First-principles data

When Cu1 Mg3 Pd2 (space group P4/mmm) is calculated with r2SCAN (remark: doubtful), the Drude plasma energy (in the basal plane) is 7.015 eV.